When a neutral oxygen-site vacancy (V_{O}) in Rb₂CoAs₂O₇ (P4̄2₁m) is calculated with r2SCAN+U, the vacancy-induced change in total magnetic moment is 0.00 μ_B.
When a neutral tellurium-site vacancy (V_{Te}) in tungsten ditelluride (Pmn2₁) is calculated with r2SCAN+rVV10, the vacancy-induced change in total magnetic moment is 0.00 μ_B.
When a neutral niobium-site vacancy (v_{Nb}) in Nb₄VGe₃ (I4/mcm) is calculated with r²SCAN, the vacancy-induced change in total magnetic moment is 0.00 μ_B.
When a neutral oxygen-site vacancy (V_{O}) in LiLa₂RuO₆ (P2₁/c) is calculated with r2SCAN+U, the vacancy-induced change in total magnetic moment is 2 μ_B.
We ran HSE06 on a neutral oxygen-site vacancy (V_{O}) in Na₂GeTeO₆ (R3) and found that its vacancy-induced change in total magnetic moment is 0.00 μ_B.
We ran r2SCAN+rVV10 on a neutral Ag vacancy in Ag3AuTe2 (I4132) and found that its vacancy-induced change in total magnetic moment is 0.00 μ_B.
When a neutral Al vacancy in Al7Zr18N12 (Pmma) is calculated with PBEsol, the vacancy-induced change in total magnetic moment is 0.00 μ_B.
When a neutral manganese-site vacancy (V_{Mn}) in Na₃MnO₄ (Pmn2₁) is calculated with r2SCAN+U, the vacancy-induced change in total magnetic moment is -3 μ_B.
We ran r²SCAN on a neutral niobium-site vacancy (V_{Nb}) in barium cadmium niobate (P3̄m1) and found that its vacancy-induced change in total magnetic moment is 1 μ_B.
We ran r2SCAN+rVV10 on a neutral tellurium-site vacancy (V_{Te}) in BaY₂Te₄ (Pnma) and found that its vacancy-induced change in total magnetic moment is 1.02 μ_B.
We ran r²SCAN on a neutral tungsten-site vacancy (V_{W}) in lithium scandium tungstate (C2/c) and found that its vacancy-induced change in total magnetic moment is 0.00 μ_B.
When a neutral selenium-site vacancy (V_{Se}) in MgScAlSe₄ (Imma) is calculated with r²SCAN, the vacancy-induced change in total magnetic moment is 0.00 μ_B.
We ran r²SCAN on a neutral dysprosium-site vacancy (V_{Dy}) in DyRuSi₂ (Pbcm) (remark: 4f moments left out) and found that its vacancy-induced change in total magnetic moment is 0.00 μ_B.
When a neutral Te vacancy in SbAs3Te6 (P21/m) is calculated with r2SCAN+rVV10, the vacancy-induced change in total magnetic moment is 0.00 μ_B.
When a neutral O vacancy in ilmenite-type CuVO3 (R-3) is calculated with r2SCAN+rVV10, the vacancy-induced change in total magnetic moment is 2 μ_B.
We ran r²SCAN on a neutral tungsten-site vacancy (V_{W}) in Ta₂NbW₆Os (P4/mmm) and found that its vacancy-induced change in total magnetic moment is 0.00 μ_B.